NbZn16 [#63] by DFT (r2SCAN) => elastic constant (C11) 136 GPa, elastic constant (C12) 92.1 GPa, elastic constant (C13) 87.0 GPa, elastic constant (C22) 124 GPa, elastic constant (C23) 68.6 GPa, elastic constant (C33) 171 GPa
Pb9TiO11 [#75] by r²SCAN+rVV10 => elastic constant (C11) 134 GPa, elastic constant (C12) 38.9 GPa, elastic constant (C13) 24.7 GPa, elastic constant (C33) 17.7 GPa, elastic constant (C44) 25.7 GPa, elastic constant (C66) 27.1 GPa
Zr3Ni6Zn2 [#229] by DFT (r2SCAN) => elastic constant (C11) 222 GPa, elastic constant (C12) 118 GPa, elastic constant (C44) 93.6 GPa
Y3CuSiS7 [#173] by DFT (r2SCAN) => elastic constant (C11) 134 GPa, elastic constant (C12) 43.2 GPa, elastic constant (C13) 54.8 GPa, elastic constant (C33) 92.1 GPa, elastic constant (C44) 40.3 GPa
C7H4CdN4O3 [P21/c] by r²SCAN+rVV10 => elastic constant (C11) 52.8 GPa, elastic constant (C12) 27.4 GPa, elastic constant (C13) 32.2 GPa, elastic constant (C22) 27.2 GPa, elastic constant (C23) 24.0 GPa, elastic constant (C33) 46.9 GPa
MoP [I41md] by DFT (r2SCAN) => elastic constant (C11) 406 GPa, elastic constant (C12) 162 GPa, elastic constant (C13) 156 GPa, elastic constant (C33) 328 GPa, elastic constant (C44) 114 GPa, elastic constant (C66) 183 GPa
Sr8In2Ga [#12] by DFT (r2SCAN) => elastic constant (C44) 18.8 GPa, elastic constant (C55) 9.9 GPa, elastic constant (C66) 18.2 GPa, elastic constant (C15) -4.7 GPa, elastic constant (C25) 0.8 GPa, elastic constant (C35) -0.2 GPa
DyAs [Fm-3m] by DFT (r2SCAN) => elastic constant (C11) 200 GPa, elastic constant (C12) 25.9 GPa, elastic constant (C44) 46.0 GPa
Sr3Al2O6 (tristrontium aluminate) [#139] by DFT (r2SCAN) => elastic constant (C11) 210 GPa, elastic constant (C12) 146 GPa, elastic constant (C13) 63.5 GPa, elastic constant (C33) 242 GPa, elastic constant (C44) 73.8 GPa, elastic constant (C66) 148 GPa
C20H20Cl2N2O4 [#2] by r²SCAN+rVV10 => elastic constant (C45) -1.0 GPa, elastic constant (C46) 0.6 GPa, elastic constant (C56) 1.9 GPa
GaSeS [#1] by r²SCAN+rVV10 => elastic constant (C24) -5.0 GPa, elastic constant (C25) -1.3 GPa, elastic constant (C26) -6.1 GPa, elastic constant (C34) 2.9 GPa, elastic constant (C35) -16.9 GPa, elastic constant (C36) -0.2 GPa
BaIn3 [#194] by DFT (r2SCAN) => elastic constant (C11) 36.2 GPa, elastic constant (C12) 25.2 GPa, elastic constant (C13) 23.2 GPa, elastic constant (C33) 60.3 GPa, elastic constant (C44) 15.4 GPa
Y2AgSi2 [#12] by DFT (r2SCAN) => elastic constant (C44) 66.9 GPa, elastic constant (C55) 65.5 GPa, elastic constant (C66) 73.2 GPa, elastic constant (C15) -2.8 GPa, elastic constant (C25) 5.3 GPa, elastic constant (C35) 3.2 GPa
Sc3PtGa2Al3 [#189] by DFT (r2SCAN) => elastic constant (C11) 202 GPa, elastic constant (C12) 49.5 GPa, elastic constant (C13) 70.3 GPa, elastic constant (C33) 210 GPa, elastic constant (C44) 99.4 GPa
Sr2BiAlSe5 [#36] by r²SCAN+rVV10 => elastic constant (C44) 18.4 GPa, elastic constant (C55) 37.9 GPa, elastic constant (C66) 25.8 GPa
Mn2TiSe3 [#6] by r²SCAN+rVV10 => elastic constant (C46) 10.7 GPa
AgSn2TeS3 [#166] by r²SCAN+rVV10 => elastic constant (C11) 106 GPa, elastic constant (C12) 49.7 GPa, elastic constant (C13) 28.7 GPa, elastic constant (C33) 51.7 GPa, elastic constant (C44) 8.7 GPa, elastic constant (C14) 2.2 GPa
Ag2Au3Ga [#15] by DFT (r2SCAN) => elastic constant (C44) 21.9 GPa, elastic constant (C55) 40.0 GPa, elastic constant (C66) 14.9 GPa, elastic constant (C15) -5.2 GPa, elastic constant (C25) 23.2 GPa, elastic constant (C35) 6.7 GPa
LuCuB5O10 [#72] by DFT (r2SCAN) => elastic constant (C11) 122 GPa, elastic constant (C12) 65.9 GPa, elastic constant (C13) 49.3 GPa, elastic constant (C22) 325 GPa, elastic constant (C23) 188 GPa, elastic constant (C33) 475 GPa
Mg8Ag [#139] by DFT (r2SCAN) => elastic constant (C11) 60.2 GPa, elastic constant (C12) 27.7 GPa, elastic constant (C13) 44.1 GPa, elastic constant (C33) 39.3 GPa, elastic constant (C44) 36.3 GPa, elastic constant (C66) 29.7 GPa
BaPdTe [#109] by r²SCAN+rVV10 => elastic constant (C11) 93.4 GPa, elastic constant (C12) 33.2 GPa, elastic constant (C13) 43.3 GPa, elastic constant (C33) 113 GPa, elastic constant (C44) 21.7 GPa, elastic constant (C66) 25.1 GPa
LaZrSbO6 [#149] by DFT (r2SCAN) => elastic constant (C11) 256 GPa, elastic constant (C12) 129 GPa, elastic constant (C13) 94.1 GPa, elastic constant (C33) 150 GPa, elastic constant (C44) 57.1 GPa, elastic constant (C15) 19.0 GPa
Rb2AuSbS4 [#57] by r²SCAN+rVV10 => elastic constant (C11) 30.7 GPa, elastic constant (C12) 9.2 GPa, elastic constant (C13) 5.3 GPa, elastic constant (C22) 50.1 GPa, elastic constant (C23) 6.9 GPa, elastic constant (C33) 42.3 GPa
Ni8P [#139] by DFT (r2SCAN) => elastic constant (C11) 373 GPa, elastic constant (C12) 107 GPa, elastic constant (C13) 180 GPa, elastic constant (C33) 291 GPa, elastic constant (C44) 121 GPa, elastic constant (C66) 42.9 GPa